Computed values

## fcc Rh
rev-vdW-DF2 results
volume of the conventional unit cell: 55.11 Å³
number of atoms in the cell: 4
volume per atom: 13.78 Å³

## CoIrSi₂ (Pmc2₁, no. 26)
DFT (PBE) results
volume of the conventional unit cell (Z = 2): 103.2 Å³

## AsB₃Ga₃N₅ (Cm, no. 8)
DFT (PBEsol) results
volume of the conventional unit cell (Z = 2): 267.7 Å³

## Ba4ZrSn2RuO12 (R-3m)
r2SCAN meta-GGA results
volume of the conventional unit cell (hexagonal axes): 900.5 Å³
number of formula units Z: 3
volume per atom: 15.01 Å³

## PdPtSi (P-62m)
r2SCAN meta-GGA results
volume of the conventional unit cell: 129.6 Å³
number of formula units Z: 3

## GeInTe₂ (R3̄m, no. 166)
MACE-MPA-0 (machine-learned potential) results
volume of the conventional unit cell (hexagonal axes, 12 atoms): 348.6 Å³
volume per atom: 29.05 Å³

## MgCuGaSn3As6 (P3m1)
r2SCAN+rVV10 results
volume of the conventional unit cell: 272.5 Å³
number of formula units Z: 1

## kröhnkite-type Na₂Cd(SeO₄)₂·2H₂O
r2SCAN meta-GGA results
volume of the conventional unit cell (38 atoms): 440.8 Å³